Simulation summary

Compound & Symmetry & Functional & Remark & Result \\
\hline
SnErTlCl$_{6}$ & P312 & r2SCAN+rVV10 & 4f levels left out & energy above the ground-state hull 46 meV/atom; density 4.09 g/cm^3; formation energy per atom including spin-orbit coupling -1.829 eV per atom \\
Ti$_{10}$B$_{5}$CSi$_{4}$ & Pm & DFT-PBEsol & - & density of states N(E) averaged over approximately E$_{F}$ ± 0.4 eV 0.489 states/eV per atom; mixing energy relative to Ti$_{5}$C$_{3}$Si$_{2}$ and Ti$_{5}$B$_{3}$Si$_{2}$ in the R$\bar{3}$m structure 0.255 meV/atom \\
Cd(C$_{2}$H$_{6}$OS)$_{2}$(SCN)$_{2}$ & P$\bar{1}$ & r2SCAN+rVV10 & - & C45 0.9 GPa; C46 0.7 GPa; C56 -1.2 GPa \\
Pnnm RuP2(101) on Pa-3 RuS2(100) & - & r2SCAN+rVV10 & - & work of separation 2.86 J m⁻²; shortest interfacial contact distance 2.31 Å; interface dipole (ID) 0.106 eV \\
Rb2EuGaSi4O12 & C2/c & DFT-r2SCAN & - & magnetic moment per atom 0.3 Bohr magnetons per atom \\
C$_{14}$H$_{14}$ClNO$_{6}$ & P$\bar{1}$ & r2SCAN+rVV10 & - & m$_{e}$* 14.00 m0 \\
AlZn$_{2}$AgO$_{4}$ & Pmn2$_{1}$ & DFT-r2SCAN & - & density 5.61 g/cm^3; E$_{hull}$ (compound itself excluded from the hull) 72 meV/atom; E$_{coh}$ 4.43 eV per atom \\
Y3SbO3 & C2/m & DFT-r2SCAN & - & Fröhlich coupling constant α for electrons 2.18; electron polaron binding energy 101 meV; hole polaron coupling constant (Froehlich alpha) 1.48; polaronic binding energy of a hole 69 meV; hole polaron effective mass 0.59 m0 \\